{"formula": "triclinic C18H14BrN3O2S", "sg": "P-1, No. 2", "xc": "r2SCAN+rVV10", "conduction-band effective mass [m0]": 7.00}